Computed values

Within SevenNet-0 (machine-learned potential), Pb2GeSi3C3Sn3 (space group Cm) (remark: doubtful: the cell and its end members may not have kept one structure) is found to have a GeSiCSn–PbSiCSn mixing energy (Cm endmembers as reference) of 56.94 meV/atom.